Computed values

## TlAg$_{2}$SrF$_{8}$ [P2/m, #10]
r2SCAN results
distance to the convex hull: 37 meV atom⁻¹
cohesive energy per atom: 3.63 eV/atom
total density of states (TDOS) at E$_{F}$: 0.30 per eV per atom
unenhanced Sommerfeld coefficient γ: 8.5 mJ/(mol K²)
density ρ: 6.32 g cm⁻³
energy of formation including the spin-orbit interaction: -2.234 eV/atom